At the r2SCAN+U shifted to the HSE06 gap level, Be3Mn4Si3O12S in P-43n shows a refractive index at long wavelengths of 1.72, an electronic permittivity of 2.97, a refractive index at 589 nm of 1.75, a Abbe number of 42, an onset of direct absorption at 1 per μm of 4.87 eV and a computed onset above band gap of 0.13 eV. Measurements on it find a refractive index of 1.739 (helvine, single crystal, at 589 nm, natural mineral).

According to r2SCAN, LaCu9Zn2 in I41/amd, #141 has an electrons per atom (filled shells, Zn 3d) of 10 and a band centre from the Fermi level (filled shells, Zn 3d) of -7.65 eV.

At the HSE06 level, tetragonal barium peroxide in I4/mmm, #139 shows a computed band gap of 3.82 eV.

At the r2SCAN level, Mo4Mn5CrCo2 in C2/m, #12 shows an elastic Debye temperature of 553.5 K.

According to r2SCAN, Sc5Cu4Al in P4/mmm, #123 has an energy of formation of -0.31 eV per atom.

According to r2SCAN+U, CsCeCu2Cl8 in C2/m, #12 has an electron density of states mass of 4.6 m_e, an effective density of conduction states at 300 K of 2.5e+20 per cm³, a distance to the next conduction band of its spin of 0.02 eV, a hole density of states mass of 21 m_e, an effective density of valence states at 300 K of 2.4e+21 per cm³ and a distance to the next valence band of its spin of 0.69 eV.

According to r2SCAN, ScNi9Sb2 in P4/mmm has a resistivity times mean free path along worst axis of 62.9 ×10⁻¹⁶ Ω m².

According to r2SCAN, PdTe2 in Pa-3 has a permittivity at 633 nm (ε1) of -6.5 and a permittivity at 633 nm (ε2) of 18.

At the r2SCAN level, Ca3Cu2Sn4 in C2/m, #12 shows a bulk modulus of 53 GPa.

At the r2SCAN level, WAl6Ge in Pm-3, #200 shows a wavelength (dip in reflectance) of 520 nm and a reflectance (dip in reflectance) of 54 %.

According to r2SCAN+rVV10, SrGe2P2 in R-3m, #166 has a bulk modulus of 58 GPa.

At the HSE06 level, HoCuS2 in Pnma, #62 shows an electronic permittivity of 6.37, a refractive index of 2.52, a birefringence of 0.133, a reflectance below the gap of 0.187 and an electronic polarisability of 12.5 Å³ per formula unit.

According to r2SCAN+U+rVV10, Ca2MnCl6 in Pnnm, #58 has a volume of 26.2 Å³ per atom.

According to r2SCAN with HSE06 band edges, a C substitutional on Ga in half-Heusler TaPtGa (remark: further charges may be stable) has a zero phonon line (hole capture at charge -2) of 0.95 eV, a relaxation energy (hole capture at charge -2) of 0.06 eV, an emission peak if radiative (hole capture at charge -2) of 0.89 eV and an emission width at 300 K (hole capture at charge -2) of 0.14 eV.

At the r2SCAN level, CoNi3Sn4 in P-3m1, #164 shows a computed band gap of 0.00 eV.

At the HSE06 level, HgI7 in P-1 shows a computed band gap of 0.00 eV.